Calculated properties

Si2GeSn (Fmm2); DFT-PBEsol; unit cell volume 403.6 Å³; number of formula units Z 4; volume per atom 25.22 Å³
monoclinic In3UBr6 (P21/c, no. 14); r²SCAN+U; unit cell volume (Z = 2) 742.0 Å³
monoclinic Pt2ZrGeN4 (Cm, no. 8); optB88-vdW; unit cell volume 222.3 Å³; number of formula units Z 2
trigonal RbPbP (P3m1, no. 156); r²SCAN+rVV10; unit cell volume (Z = 1) 98.40 Å³; volume per atom 32.80 Å³
trigonal Ga5AlP6 (P3m1, no. 156); GFN1-xTB (tight binding); unit cell volume (Z = 1) 268.2 Å³
cubic Au2Bi (Fd-3m, no. 227); PET-OMat-S (machine-learned potential); unit cell volume (24 atoms) 527.3 Å³
orthorhombic ZrNb7N8 (Cmmm, no. 65); DFT-PBEsol; unit cell volume (32 atoms) 340.6 Å³
orthorhombic CrOI (Pmmn, no. 59); DFT-PBE; unit cell volume 134.2 Å³; number of atoms in the cell 6; volume per atom 22.36 Å³
orthorhombic TaPd2 (Immm, no. 71); SCAN+rVV10; unit cell volume 91.35 Å³; number of atoms in the cell 6
orthorhombic V5Au (Cmmm, no. 65); DFT (LDA); unit cell volume (Z = 2) 158.6 Å³
A15 Zr3Sn; DFT (LDA); unit cell volume 169.2 Å³; number of formula units Z 2; volume per atom 21.15 Å³
orthorhombic HfZrSi2O8 (Pmmm, no. 47); DFT-PBEsol; unit cell volume 125.3 Å³; number of formula units Z 1
triclinic C2H2AgN3 (P-1, no. 2); r²SCAN+rVV10; unit cell volume 734.1 Å³; number of formula units Z 8
tetragonal Sr3AlIn2 (P4/mmm, no. 123); DFT-HSE06; unit cell volume 196.5 Å³; number of atoms in the cell 6
orthorhombic MgNb2S4 (Pnnm, no. 58); PET-OMat-S (machine-learned potential); unit cell volume (14 atoms) 256.8 Å³; volume per atom 18.34 Å³
trigonal La3YO6 (P3m1, no. 156); DFT-PBEsol; unit cell volume 153.0 Å³; number of formula units Z 1
orthorhombic CuInTe2 (Pmn21, no. 31); r²SCAN+D3(BJ); unit cell volume (8 atoms) 239.2 Å³
orthorhombic Mn5Ru (Amm2, no. 38); DFT-r2SCAN; unit cell volume (12 atoms) 131.8 Å³
monoclinic Sn2Sb2Te5 (Cm, no. 8); B3LYP; unit cell volume 697.2 Å³; number of formula units Z 2; volume per atom 38.74 Å³
rhombohedral BiSbTe3 (R3m, no. 160); DFT-r2SCAN; unit cell volume (hexagonal axes, Z = 3) 499.0 Å³
cubic TiNi6Si (Fm-3m, no. 225); DFT-r2SCAN; unit cell volume 347.8 Å³; number of formula units Z 4
tetragonal Ag2Fe2Rh8Al3Ga (I4/mmm, no. 139); PET-OMat-S (machine-learned potential); unit cell volume 454.8 Å³; number of formula units Z 2
tetragonal Y3Co2Zn (P4/mmm, no. 123); HISS; unit cell volume 130.6 Å³; number of atoms in the cell 6
orthorhombic K2NbOBr5 (Imm2, no. 44); r²SCAN+rVV10; unit cell volume (18 atoms) 531.5 Å³
AgNi2InSb (P3m1); vdW-DF-cx; unit cell volume (Z = 1) 84.42 Å³
rhombohedral In3GaNAs3 (R3m, no. 160); DFT-r2SCAN; unit cell volume (hexagonal axes) 579.8 Å³; number of formula units Z 3
monoclinic CsGeF3 (P21/m, no. 11); SevenNet-l3i5+D3(BJ) (machine-learned potential); unit cell volume (10 atoms) 227.7 Å³; volume per atom 22.77 Å³
orthorhombic La3ZnO (Imma, no. 74); r²SCAN+rVV10; unit cell volume (Z = 4) 497.4 Å³
tetragonal Ca2BiI (P4/mmm, no. 123); WC; unit cell volume 131.8 Å³; number of formula units Z 1; volume per atom 32.95 Å³
tetragonal Ti3MoRu2 (P4/mmm, no. 123); TM; unit cell volume 88.84 Å³; number of atoms in the cell 6
monoclinic Ba2SrIn2As4 (C2/m, no. 12); MACE-MPA-0+D3(BJ) (machine-learned potential); unit cell volume (Z = 2) 531.5 Å³; volume per atom 29.53 Å³
hexagonal BaFe2Ga9 (P6/mmm, no. 191); DFT-r2SCAN; unit cell volume (Z = 1) 213.0 Å³